Computed values

## SnCo [P6/mmm]
r2SCAN results
phonon cutoff frequency: 286 cm⁻¹
DOS-weighted average phonon frequency ω_av: 160 cm⁻¹
Debye temperature from the mean lattice vibrational frequency: 306 K
widest phononic band gap: 0 cm⁻¹
zero-point energy: 29.7 meV per atom
specific isochoric heat capacity c_v at T = 298 K: 0.266 kJ/(kg K)

## polar orthorhombic HfO2 [Pca21], point defect Cu_i
HSE06 results
remark: further charges may be stable
ZPL position for electron capture by a center of charge +2: 4.06 eV
E_rel (e⁻ capture at q = +2): 1.30 eV
photoluminescence peak energy for radiative recombination of a conduction-band electron with the defect in charge state +2: 2.77 eV
full width at half maximum of the emission band at 300 K for electron capture at charge +2: 0.75 eV

## a-Si46H35N19 (1.956 g/cm3)
r²SCAN+rVV10 results
remark: a learned potential made the glass
minimum thermal conductivity at 300 K (Cahill-Pohl model): 1.1 W/(m·K)
glass-limit thermal conductivity from Cahill's formula for T ≫ Θ_D: 1.3 W/(m·K)
longitudinal sound speed c_L: 6.26 km/s
transverse acoustic velocity: 3.65 km/s

## SbSe2 [C2/m], at a temperature of 300 K
r²SCAN+rVV10 results
lattice thermal conductivity κ_L of an individual 100 nm crystallite along the a axis: 0.65 W/(m·K)
b-axis κ_ph within one 100 nm crystallite: 2.5 W/(m·K)
grain-interior phonon thermal conductivity parallel to c at 100 nm grain size: 0.83 W/(m·K)

## PtBe3Te4 [P42/mmc]
r²SCAN+rVV10 results
bulk modulus B: 68 GPa

## amorphous Sb24S28Te26Se22
r²SCAN+rVV10 results
remark: a learned potential made the glass
specific mass: 4.83 g/cm³

## Ag2TeO4 [C2/m]
r2SCAN results
electronic density of states N(E_F) with SO coupling: 0.06 per eV per atom

## Al2ZnZr [P4/mmm]
r2SCAN results
remark: doubtful
average band velocity magnitude at E_F: 8.551 10⁵ m/s